HSE12s predicts that As substituting for Sb (site 1 of 3) in Al2PSb (space group Cm) (11.1% As) has a calculated maximum gap around the Fermi energy of 1.416 eV and a calculated E_gap (HOMO-LUMO) of 1.416 eV.
r2SCAN with HSE06 band edges gives V_Ca in heidornite (Na2Ca3B5O8(SO4)2(OH)2Cl) (site 4e at 0 0.39 0.25) a number of unpaired electrons per defect of charge -1 of 1 and a number of unpaired electrons per defect of charge -2 of 0.00.
r2SCAN+rVV10 predicts that monolayer SnO stacked on monolayer PtTeS has an interlayer binding energy of 14.9 meV/Å², an interfacial distance of 3.37 Å and an interface dipole energy of -0.658 eV.
GFN1-xTB (tight binding) predicts that Pb4CdTe5 (space group I4/m) (remark: without LO-TO splitting) has a highest phonon wavenumber at q = 0 (without LO–TO splitting) of 148 cm^-1.
r2SCAN with HSE06 band edges predicts that C_O in scandium tellurate (space group P4_2/mnm, No. 136) (site 4f at 0.29 0.29 0, in the growth that favours it most) (remark: further charges may be stable) has a defect formation energy at the valence band maximum (q = 0) of 7.71 eV and a defect formation energy at the valence band maximum (q = -1) of 10.01 eV.
DFT (r2SCAN) gives VCoRuSi (space group F-43m, No. 216) an average Bader charge of V of 1.14 e, an average Bader charge of Co of -0.16 e, an average Bader charge of Ru of -1.11 e and an average Bader charge of Si of 0.13 e.
DFT (r2SCAN) predicts that K3Sc3TiS8 (space group R-3m) has an Eg (r2SCAN, no SOC) of 1.29 eV.
DFT (r2SCAN) gives Ca2Cr2N3 (space group C2/m) a calculated VBM–CBM gap of 0.00 eV.
DFT (r2SCAN) gives CuNbS3 (space group Cmcm, No. 63) an ε′(633 nm) of 16 and an imaginary part of the dielectric constant at a wavelength of 633 nm of 12.
PBEsol+D3(BJ) predicts that BeCu2GeS4 (space group I-42m, No. 121) (remark: doubtful: it includes the strain energy of another functional's geometry) has a formation energy per atom of -0.58 eV/atom.
DFT (r2SCAN) predicts that TiMnRhAl (space group I-4m2, No. 119) has a shear modulus of elasticity of 62.8 GPa, an E-modulus of 165 GPa, a Poisson's ratio of 0.31, a mass per unit volume of 6.74 g/cm³, a modulus of hydrostatic compression of 146 GPa and an AU of 3.1.
DFT (r2SCAN) predicts that Au5Zn4Ga (space group P4/mmm, No. 123) has a reflectivity (450 nm) of 75 %, a reflectivity (550 nm) of 73 %, a reflectivity (633 nm) of 74 % and a reflectivity (650 nm) of 74 %.
DFT (r2SCAN) gives Zr6ZnGa (space group Pm-3, No. 200) a Zr 4d contribution to N(EF) in states per eV per Zr atom of 0.41, a Zn 3d contribution to N(EF) in states per eV per Zn atom of 0.008, a Ga 4s contribution to N(EF) in states per eV per Ga atom of 0.029 and a Ga 4p contribution to N(EF) in states per eV per Ga atom of 0.11.
DFT (r2SCAN) predicts that Mg8IrZn2 (space group Imm2) has an Ir 5d PDOS per atom integrated over occupied states of 8.8, a normalized first moment of the occupied Ir 5d projected density of states about EF of -2.20 eV, a Zn 3d PDOS per atom integrated over occupied states of 10 and a normalized first moment of the occupied Zn 3d projected density of states about EF of -7.54 eV.
DFT (r2SCAN) gives Ta3NbOs2 (space group Cmmm, No. 65) a Bader volume averaged over Ta sites of 14.0 Å³, a Bader volume averaged over Nb sites of 15.2 Å³ and a Bader volume averaged over Os sites of 20.7 Å³.
hybrid DFT (HSE06) predicts that the Hf 4f7/2 photoelectron line of hafnium titanate (space group P-1, No. 2) has a core-level binding energy referenced to the VBM of 13.48 eV.
hybrid DFT (HSE06) predicts that SrCaZn2As3 (space group C2/m, No. 12) has a calculated direct band gap of 0.87 eV and a calculated E_gap with SO coupling of 0.81 eV.
hybrid DFT (HSE06) gives O vacancy in GeSi2O6 (space group C2/c) (site 8f at 0.11 0.12 0.55) (remark: further charges may be stable) an E(2+/0) - E_VBM of 2.28 eV and an E_CBM - E(2+/0) of 4.35 eV.
DFT (r2SCAN) gives SrLa2O4 (space group Cmcm, No. 63) a shear modulus of elasticity of 26.0 GPa, an E-modulus of 71.7 GPa, a Poisson's ratio of 0.38, a mass per unit volume of 5.86 g/cm³, a modulus of hydrostatic compression of 99.2 GPa and an AU of 10.
r2SCAN+rVV10 gives Fr2RbAsCl6 (space group Fm-3m, No. 225) a Cl NQR frequency ν_NQR (highest line) of 12.0 MHz.
r2SCAN+rVV10 predicts that Al0.7Si0.3OxNy glass (N/(N+O) = 0.39) (remark: a learned potential made the glass) has a Cahill-Pohl minimum thermal conductivity at room temperature of 1.5 W m⁻¹ K⁻¹, a high-T Cahill-Watson-Pohl minimum thermal conductivity of 2.1 W m⁻¹ K⁻¹, a vL of 8.76 km/s and a transverse speed of sound of 4.88 km/s.
DFT (PBEsol) gives Nb6CoRh (space group Pm-3, No. 200) a longitudinal wave velocity of the polycrystalline aggregate of 6.029 km/s, a speed of sound (shear waves, polycrystal) of 3.139 km/s and a θD^el of 413.1 K.
r2SCAN + SOC gives C6H18N4O4 (space group P2_1/c, No. 14) a r2SCAN+SOC band gap of 5.96 eV.
DFT (r2SCAN) predicts that BaPd5Au7 (space group Imm2, No. 44) has a CIE 1976 lightness of 77, a color coordinate a* of 2, a CIELAB b* of 4 and a C* of 5.